DFT results

* trigonal W3SnS7Se [P3m1]: DFT-LDA unit cell volume (Z = 1) 220.7 Å³
* tetragonal NiAu [P4/nmm]: r²SCAN unit cell volume 56.33 Å³, number of formula units Z 2
* tetragonal Co2NiPd [P4/nmm]: r²SCAN unit cell volume 95.36 Å³, number of atoms in the cell 8
* trigonal SnGe2Se3 [P-3m1]: SevenNet-l3i5 (machine-learned potential) unit cell volume (6 atoms) 147.4 Å³
* ScMn6Sn6 [P6/mmm]: GGA-PBE unit cell volume (Z = 1) 226.6 Å³, volume per atom 17.43 Å³
* rhombohedral Ga3Al2P5 [R3m]: GFN1-xTB (tight binding) unit cell volume (hexagonal axes) 660.9 Å³, number of atoms in the cell 30
* NbW5IrPt [Pmm2]: PET-OMat-S (machine-learned potential) unit cell volume 129.3 Å³, number of formula units Z 1
* rhombohedral HfZrSnSe6 [R3]: BEEF-vdW unit cell volume (hexagonal axes) 777.0 Å³, number of formula units Z 3